Computed values

* BeTe(100)/SrO(100) interface: r²SCAN+rVV10 with HSE06 band edges valence offset (film less substrate) 2.76 eV, conduction offset (film less substrate) 0.365 eV
* MgS(100)/La2SiO5(100) interface: r²SCAN+rVV10 with HSE06 band edges valence offset (film less substrate) 1.68 eV, conduction offset (film less substrate) -0.73 eV
* Cu3NbS4(110)/La2Hf2O7(110) interface: r²SCAN+rVV10 with HSE06 band edges valence offset (film less substrate) 2.23 eV, conduction offset (film less substrate) -1.10 eV
* Pnma TlAgTe(001) on R-3m Ba3V2O8(0001): r²SCAN+rVV10 with HSE06 band edges valence offset (film less substrate) 2.84 eV, conduction offset (film less substrate) -1.63 eV
* Ge(110)/BaCu2Se2(100) interface: r²SCAN+rVV10 with HSE06 band edges valence offset (film less substrate) 1.11 eV, conduction offset (film less substrate) 0.0937 eV
* CuInS2(103)/AgGaS2(103) interface, lattice match 2: r²SCAN+rVV10 (remark: not checked against measurements) valence offset (film less substrate) 0.69 eV, conduction offset (film less substrate) -0.54 eV
* P-3m1 La2O2S(0001) on Pnma SrGd2O4(001): r²SCAN+rVV10 with HSE06 band edges (remark: 4f levels left out) valence offset (film less substrate) 0.811 eV, conduction offset (film less substrate) -0.194 eV
* Li3Sb(110)/Ge(110) interface: r²SCAN+rVV10 with HSE06 band edges valence offset (film less substrate) -0.538 eV, conduction offset (film less substrate) -0.180 eV
* Pbcn CaNb2O6(010) on I-42d SiO2(110): r²SCAN+rVV10 with HSE06 band edges valence offset (film less substrate) 0.31 eV, conduction offset (film less substrate) -2.23 eV
* Al2Ge2O7(11-1)/PbS(110) interface: r²SCAN+rVV10 with HSE06 band edges valence offset (film less substrate) -3.76 eV
* AgInSe2(103)/CuGaTe2(103) interface, lattice match 2: r²SCAN+rVV10 (remark: not checked against measurements) valence offset (film less substrate) -0.73 eV, conduction offset (film less substrate) -1.00 eV
* HfSiO4(101)/AlP(110) interface: r²SCAN+rVV10 with HSE06 band edges valence offset (film less substrate) -2.27 eV, conduction offset (film less substrate) 2.75 eV
* InP(110)/AlAs(110) interface: r²SCAN+rVV10 valence offset (film less substrate) 0.21 eV
* Ar(100)/Cu2WS4(001) interface: r²SCAN+rVV10 with HSE06 band edges valence offset (film less substrate) -4.66 eV, conduction offset (film less substrate) 3.45 eV
* R3m RbIO3(11-20) on P-4m2 InGaSb2(100) [zincblende (110)]: r²SCAN+rVV10 with HSE06 band edges valence offset (film less substrate) -3.55 eV, conduction offset (film less substrate) -0.07 eV
* GaSb(110)/InP(110) interface: r²SCAN+rVV10 with HSE06 band edges valence offset (film less substrate) 1.08 eV, conduction offset (film less substrate) 0.31 eV
* P63/mmc MoS2(0001) on Pm-3m LaAlO3(110): r²SCAN+rVV10 with HSE06 band edges valence offset (film less substrate) 2.00 eV, conduction offset (film less substrate) -1.42 eV
* BiO2(11-1)/ScAlN2(100) [wurtzite (11-20)] interface: r²SCAN+rVV10 with HSE06 band edges valence offset (film less substrate) -0.95 eV, conduction offset (film less substrate) -2.85 eV
* AlAs(110)/Sr3V2O8(01-15) interface, lattice match 2: r²SCAN+rVV10 with HSE06 band edges valence offset (film less substrate) 3.53 eV, conduction offset (film less substrate) 0.278 eV
* Amm2 BaTiO3(010) on I4/mmm Bi2O2Se(103): r²SCAN+rVV10 with HSE06 band edges valence offset (film less substrate) -1.73 eV
* InAs(110)/InGaAs2(100) [zincblende (110)] interface, lattice match 3: r²SCAN+rVV10 (remark: this method missed its lab check) valence offset (film less substrate) -0.07 eV, conduction offset (film less substrate) -0.28 eV
* P-4m2 Ga2AsP(100) [zincblende (110)] on Pnnm InS(100): r²SCAN+rVV10 with HSE06 band edges valence offset (film less substrate) 1.71 eV, conduction offset (film less substrate) 1.58 eV
* V2O5(001)/CdTe(110) interface: r²SCAN+rVV10 with HSE06 band edges valence offset (film less substrate) -2.61 eV, conduction offset (film less substrate) -1.07 eV
* NaBr(110)/K2PtCl4(201) interface: r²SCAN+rVV10 with HSE06 band edges valence offset (film less substrate) -0.852 eV, conduction offset (film less substrate) 1.41 eV
* InGaAs2(100) [zincblende (110)]/Ba2PdF6(100) interface: r²SCAN+rVV10 with HSE06 band edges valence offset (film less substrate) 3.27 eV, conduction offset (film less substrate) -0.196 eV
* Fm-3m RbF(100) on R-3m Ba3P2O8(0001): r²SCAN+rVV10 with HSE06 band edges valence offset (film less substrate) -2.11 eV, conduction offset (film less substrate) -1.42 eV
* Ba4As2O(001)/SiO2(001) (I-42d) interface, lattice match 3: r²SCAN+rVV10 with HSE06 band edges valence offset (film less substrate) 6.07 eV, conduction offset (film less substrate) -0.628 eV
* Sr2GeSe4(010)/BaNb2O6(010) interface: r²SCAN+rVV10 with HSE06 band edges valence offset (film less substrate) 2.32 eV, conduction offset (film less substrate) 0.61 eV
* P42/mnm TiO2(100) on P-31m BaSb2O6(11-20): r²SCAN+rVV10 with HSE06 band edges valence offset (film less substrate) 1.63 eV, conduction offset (film less substrate) 0.144 eV
* Cu3TaTe4(110)/hexagonal MoS2(0001) interface: r²SCAN+rVV10 with HSE06 band edges valence offset (film less substrate) 0.85 eV, conduction offset (film less substrate) 1.04 eV
* P42/mcm AgTaF6(001) on P63mc GaN(10-10): r²SCAN+rVV10 with HSE06 band edges valence offset (film less substrate) -2.48 eV, conduction offset (film less substrate) -0.476 eV
* cubic CuI(110)/CdSnP2(110) interface: r²SCAN+rVV10 with HSE06 band edges (remark: not checked against measurements) valence offset (film less substrate) 0.05 eV, conduction offset (film less substrate) 1.40 eV